{"compound": "RbAlI4O12", "space_group": "C2", "method": "SOGGA", "theoretical minimum direct energy gap [eV]": 3.464}
{"compound": "ordered MgS0.25Se0.75", "space_group": "Amm2, no. 38", "system": "+2.4% biaxial strain in the (001) plane", "method": "DD-r2SCANH", "theoretical minimum direct energy gap [eV]": 4.370}
{"compound": "CO2", "space_group": "Pnma, no. 62", "method": "HSE06+D3(BJ)", "theoretical minimum direct energy gap [eV]": 8.520, "hole effective mass (harmonic mean over directions) [mₑ]": 3.471}
{"compound": "NaMnPO5", "space_group": "P-1, no. 2", "system": "+1.5% shear strain between [001] and [010]", "method": "PBEsol", "theoretical minimum direct energy gap [eV]": 0.745}
{"compound": "SnSi2", "space_group": "I41/amd", "system": "-2.25% biaxial strain in the (001) plane", "method": "AM05", "remark": "doubtful: the gap is so narrow that the bands may be crossed or inverted", "theoretical minimum direct energy gap [eV]": 0.116}
{"compound": "ordered Ga0.5Al0.25In0.25P", "space_group": "Amm2, no. 38", "method": "HSE06", "theoretical minimum direct energy gap [eV]": 2.127}
{"compound": "ordered Sr1.5Ca2.5NiS6", "space_group": "R32, no. 155", "system": "-2.4% biaxial strain in the (11-20) plane", "method": "r2SCANh", "theoretical minimum direct energy gap [eV]": 0.907}
{"compound": "CsAlSeS", "space_group": "Ama2", "system": "-0.5% uniaxial strain along [001]", "method": "TM", "theoretical minimum direct energy gap [eV]": 3.271}
{"compound": "ordered Hf0.2Zr0.8Se2", "space_group": "C2/m, no. 12", "system": "ultrathin sheet, 1 layer", "method": "optB88-vdW", "theoretical minimum direct energy gap [eV]": 0.596}
{"compound": "Mg2ZnO3", "space_group": "Immm", "method": "HSE06", "theoretical minimum direct energy gap [eV]": 5.359}
{"compound": "Ga2AlP2As", "space_group": "Cm, no. 8", "system": "+0.8% uniaxial strain along [100]", "method": "HSE06", "theoretical minimum direct energy gap [eV]": 2.216}
{"compound": "PdTeO3", "space_group": "P21/m, no. 11", "system": "+2% biaxial strain in the (001) plane", "method": "r2SCAN+rVV10", "theoretical minimum direct energy gap [eV]": 1.225}